Calculated properties

Calculations on Li2ZnSi (space group P63/mmc) with r²SCAN yield an E_hull of 0.0 meV/atom, a cohesive energy of the solid of 2.64 eV per atom, a DOS at EF of 0.09 per eV per atom, a band value of the electronic specific heat coefficient of 0.84 mJ/(mol K²) and a ρ of 2.85 g/cm^3.
Calculations on GaMn3V2 (space group Cmmm, no. 65) with r²SCAN yield an E_hull of 3 meV/atom, a cohesive energy of the solid of 3.93 eV per atom, a DOS at EF of 0.40 per eV per atom, a band value of the electronic specific heat coefficient of 5.58 mJ/(mol K²) and a ρ of 6.80 g/cm^3.